trigonal MgInMoF₆ (P-31c, No. 163) was studied in r²SCAN+U, where its Bader partial charge averaged over Mg sites equals 1.79 e, its Bader partial charge averaged over In sites equals 0.99 e, its Bader partial charge averaged over Mo sites equals 2.15 e and its Bader partial charge averaged over F sites equals -0.82 e.